AcIrGaSn2 (P4/nmm) | r2SCAN | unit cell volume: 242.1 Å³ | number of atoms in the cell: 10 | volume per atom: 24.21 Å³